Calculated properties

trigonal Ta₃RhBe₈ [P3m1] by r2SCAN => energy above hull 0.0 meV/atom, cohesive energy 5.33 eV/atom, states at Fermi level 0.34 per eV per atom, unenhanced Sommerfeld coefficient 9.7 mJ/(mol K²), density 9.12 g/cm³, formation energy with spin-orbit coupling -0.356 eV/atom
Sc5In3 [Cmmm] by r2SCAN => energy above hull 59 meV/atom, cohesive energy 3.85 eV/atom, states at Fermi level 0.63 per eV per atom, unenhanced Sommerfeld coefficient 11.92 mJ/(mol K²), density 5.14 g/cm³